{"compound": "GaAlSb2", "space_group": "P-4m2", "method": "r2SCAN", "band gap E_g neglecting spin-orbit coupling (r2SCAN) [eV]": 0.77}
{"compound": "triclinic C₁₆H₁₃NO₄", "space_group": "No. 2", "method": "r²SCAN+rVV10", "formation energy relative to the convex hull [meV/atom]": 333, "cohesive energy [eV/atom]": 5.10, "volumetric mass density [g/cc]": 1.52}
{"compound": "orthorhombic AgZn₂Al₃", "space_group": "No. 36", "method": "r2SCAN", "colour parameter L*": 89, "redness (a*)": -1, "CIE 1976 b* coordinate": -3, "chroma C*": 3}
{"compound": "rhombohedral ZnGa₂SnO₆", "space_group": "No. 146", "method": "PBEsol", "energy at which optical absorption first reaches 10 per micrometre [eV]": 3.535, "optical reflectance for 589 nm light [%]": 15.62, "refractive index n (λ = 589 nm)": 2.306, "imaginary part of the refractive index at 589 nm": 0.027, "refractive index n (λ = 193 nm)": 2.368, "imaginary part of the refractive index at 193 nm": 0.753}
{"compound": "monoclinic Ni₄CuGe", "space_group": "No. 12", "method": "r2SCAN", "Ni 3d contribution to N(E_F) in states per eV per Ni atom": 0.93, "Cu 3d contribution to N(E_F) in states per eV per Cu atom": 0.17, "Ge 4s contribution to N(E_F) in states per eV per Ge atom": 0.094, "Ge 4p contribution to N(E_F) in states per eV per Ge atom": 0.22}
{"compound": "rhombohedral Y₂CBi", "space_group": "No. 166", "method": "r2SCAN", "real relative permittivity (n² − k²) at 633 nm": 0.57, "imaginary part of the relative permittivity at 633 nm": 13}
{"compound": "triclinic PtRhF₆", "space_group": "No. 2", "method": "r2SCAN", "average second-order on-site IFC of Pt atoms [N/m]": 475, "average second-order on-site IFC of Rh atoms [N/m]": 548, "average second-order on-site IFC of F atoms [N/m]": 151}
{"compound": "trigonal NaPbLaBr₆", "space_group": "No. 143", "method": "B3LYP", "calculated band gap [eV]": 4.68}
{"compound": "HfMo5", "space_group": "P4/mmm", "method": "r2SCAN", "minimum optical phonon frequency ω_min at the Γ point (imaginary modes negative) [cm⁻¹]": 81.42}
{"compound": "monoclinic KC₃O₅N₄H", "space_group": "No. 14", "method": "r2SCAN", "atomic volume [A^3/atom]": 12.2}
{"compound": "monoclinic Ca₂FeTa₂O₈", "space_group": "No. 15", "method": "r²SCAN+U shifted to the HSE06 gap", "direct-transition absorption onset at α = 1 × 10⁴ cm⁻¹ [eV]": 3.58, "calculated blueshift of the absorption onset from the bandgap [eV]": 0.20, "direct-transition absorption onset at α = 10 × 10⁴ cm⁻¹ [eV]": 5.43, "α_direct at λ = 589 nm [per μm]": 0.00, "photovoltaic efficiency limit of a 0.5 μm film from direct optical transitions [%]": 0.8}
{"compound": "CeRhC2", "space_group": "P43", "method": "r2SCAN", "Ce 5d contribution to N(E_F) in states per eV per Ce atom": 0.060, "Ce 4f contribution to N(E_F) in states per eV per Ce atom": 0.85, "Rh 4d contribution to N(E_F) in states per eV per Rh atom": 0.056, "C 2p contribution to N(E_F) in states per eV per C atom": 0.015}
{"compound": "monoclinic Cr₂TaTe₆", "space_group": "No. 12", "method": "r²SCAN+rVV10", "ρλ product along the least favorable axis [×10⁻¹⁶ Ω m²]": 81.2, "transport spin polarization P_t [%]": -12}
{"compound": "tetragonal VFePt₂", "space_group": "No. 123", "method": "LDA", "remark": "doubtful", "near-Fermi-level density of states (DOS, window half-width ≈ 0.4 eV) [states/eV per atom]": 0.880, "degree of spin polarisation around E_F [%]": -60.02, "largest on-site spin moment [Bohr magnetons]": 1.960, "MCA energy (positive for easy-axis anisotropy) [meV/atom]": 0.163, "E_MCA/V (easy axis positive) [MJ/m³]": 1.999, "orbital contribution to the magnetic moment of the most magnetic element [Bohr magnetons]": 0.079}
{"compound": "La2InGa", "space_group": "P4/mmm", "method": "r²SCAN+D3(BJ)", "atomic volume [A^3/atom]": 28.3}
{"compound": "double perovskite La₂MgPtO₆", "system": "holes", "method": "r²SCAN + spin-orbit coupling", "thermopower at 900 K for a doping level of 1e+18 cm⁻³ [μV K⁻¹]": 766, "thermopower at 900 K for a doping level of 1e+19 cm⁻³ [μV K⁻¹]": 568, "thermopower at 900 K for a doping level of 1e+20 cm⁻³ [μV K⁻¹]": 370, "thermopower at 900 K for a doping level of 1e+21 cm⁻³ [μV K⁻¹]": 178}
{"compound": "perovskite LaZrO₂N", "method": "r2SCAN", "principal component of the electric field gradient at the lanthanum site [×10²¹ V/m²]": -11.9, "quadrupole asymmetry parameter for lanthanum": 1, "La NQCC (absolute value) [MHz]": 59.5, "maximum lanthanum nuclear quadrupole resonance (NQR) frequency [MHz]": 11.4, "principal component of the electric field gradient at the zirconium site [×10²¹ V/m²]": -8.71, "quadrupole asymmetry parameter for zirconium": 0.16}
{"compound": "trigonal Sc₃UCo₆Ge₂", "space_group": "No. 156", "method": "HSE06", "calculated band gap [eV]": 0.00}
{"compound": "cubic Au₂TiAl", "space_group": "No. 225", "system": "neutral missing Au atom, in the gold-rich limit", "method": "r2SCAN", "formation enthalpy [eV]": -0.22}
{"compound": "rhombohedral YMgSe₂", "space_group": "No. 160", "method": "r2SCAN", "principal component of the electric field gradient at the yttrium site [×10²¹ V/m²]": -0.15, "quadrupole asymmetry parameter for yttrium": 0.00, "principal component of the electric field gradient at the magnesium site [×10²¹ V/m²]": -0.18, "quadrupole asymmetry parameter for magnesium": 0.00, "Mg NQCC (absolute value) [MHz]": 0.851, "maximum magnesium nuclear quadrupole resonance (NQR) frequency [MHz]": 0.255}
{"compound": "Na2TeO4", "space_group": "Cmcm", "method": "revTPSS", "remark": "doubtful", "hole effective mass (harmonic mean over directions) [m_e]": 3.218}
{"compound": "NiGeSe", "space_group": "Pca21", "method": "r2SCAN", "4p orbital population per Se atom (occupied states)": 4.4, "occupied Se 4p band centre relative to E_F [eV]": -3.69}
{"compound": "monoclinic La₃Pt₄Ga₂", "space_group": "No. 12", "method": "r2SCAN", "average QTAIM charge of La [e]": 1.54, "average QTAIM charge of Pt [e]": -1.28, "average QTAIM charge of Ga [e]": 0.25}
{"compound": "tetragonal HfNi₆Ga", "space_group": "No. 123", "method": "PBEsol", "atomic volume [A^3/atom]": 11.7}